Crystal; Theory; Remark; Index of refraction (n) for 633 nm light
a-SnO2-Ga2O3-In2O3 (molar ratio 69.3:17:13.7); r2SCAN with HSE06's shift; a learned potential made the glass; 2.058
a-C20H26N31Si23 (2.621 g/cc); r2SCAN with HSE06's shift; "a learned potential made the glass; this method failed a lab check: refractive index"; 2.084
amorphous Zn78In22 oxide; r2SCAN with HSE06's shift; a learned potential made the glass; 2.153